formula, symmetry, functional, result
Sr2Re3O12Cl, P-1, "HSE06, on the structure from r²SCAN, of the electrons alone, at long wavelengths", HSE06 refractive index 1.600; optical birefringence from the HSE06 hybrid functional 0.042
AlAgCs2Cl6, "Fm-3m, #225", MACE-MPA-0 (machine-learned potential), lowest zone-center optical phonon frequency (negative if imaginary) 39.96 1/cm
OsUBaO7, "Cmcm, #63", r²SCAN+rVV10, net magnetization 0.00 μB per atom
Pd3S4Cl2, "C2/m, #12", r²SCAN+rVV10, cell volume per atom 20.2 A^3/atom